Computed values

Pd2Au3Sn2 (space group C2/m) by r2SCAN meta-GGA → elastic constant (C44) 37.1 GPa, elastic constant (C55) 21.8 GPa, elastic constant (C66) 20.5 GPa, elastic constant (C15) 18.7 GPa, elastic constant (C25) 8.4 GPa, elastic constant (C35) 17.7 GPa
C6H15N3OP2 (space group P-3, trigonal) by r2SCAN+rVV10 → elastic constant (C15) 1.8 GPa
Au3Pd8 (space group C2/m, monoclinic) by r2SCAN meta-GGA → elastic constant (C11) 236 GPa, elastic constant (C12) 160 GPa, elastic constant (C13) 130 GPa, elastic constant (C22) 202 GPa, elastic constant (C23) 163 GPa, elastic constant (C33) 229 GPa
CuMg8Zn4 (space group I4/m, tetragonal) by r2SCAN meta-GGA → elastic constant (C11) 74.4 GPa, elastic constant (C12) 33.0 GPa, elastic constant (C13) 37.2 GPa, elastic constant (C33) 81.8 GPa, elastic constant (C44) 30.7 GPa, elastic constant (C66) 13.7 GPa
F5OV2 (space group P1, triclinic) by r2SCAN+U → elastic constant (C44) 65.4 GPa, elastic constant (C55) 69.4 GPa, elastic constant (C66) 43.9 GPa, elastic constant (C14) 42.0 GPa, elastic constant (C15) -0.7 GPa, elastic constant (C16) -2.4 GPa
Ca4Rh2Zn3 (space group C2/m) by r2SCAN meta-GGA → elastic constant (C11) 65.7 GPa, elastic constant (C12) 40.6 GPa, elastic constant (C13) 25.2 GPa, elastic constant (C22) 82.5 GPa, elastic constant (C23) 33.0 GPa, elastic constant (C33) 63.6 GPa
Mn6NaO24P7 (space group P21/m, monoclinic) by r2SCAN+U → elastic constant (C11) 139 GPa, elastic constant (C12) 57.5 GPa, elastic constant (C13) 82.9 GPa, elastic constant (C22) 132 GPa, elastic constant (C23) 60.5 GPa, elastic constant (C33) 197 GPa
Cl3ErO12 (space group P63/m, hexagonal) by r2SCAN meta-GGA → elastic constant (C11) 43.8 GPa, elastic constant (C12) 16.6 GPa, elastic constant (C13) 39.6 GPa, elastic constant (C33) 107 GPa, elastic constant (C44) 34.5 GPa
Cl3Eu3LiO4Si (space group Pmna, orthorhombic) by r2SCAN meta-GGA → elastic constant (C44) 29.5 GPa, elastic constant (C55) 24.7 GPa, elastic constant (C66) 18.7 GPa
FGe4Na5Nd4O16 (space group I-4, tetragonal) by r2SCAN meta-GGA → elastic constant (C16) -0.8 GPa
P2PdSi3 (space group P1, triclinic) by r2SCAN meta-GGA → elastic constant (C24) -23.9 GPa, elastic constant (C25) -23.8 GPa, elastic constant (C26) 9.0 GPa, elastic constant (C34) 14.6 GPa, elastic constant (C35) 17.3 GPa, elastic constant (C36) -6.7 GPa
Hf2FeSi2 (space group C2/m) by r2SCAN meta-GGA → elastic constant (C11) 289 GPa, elastic constant (C12) 126 GPa, elastic constant (C13) 45.7 GPa, elastic constant (C22) 262 GPa, elastic constant (C23) 97.1 GPa, elastic constant (C33) 302 GPa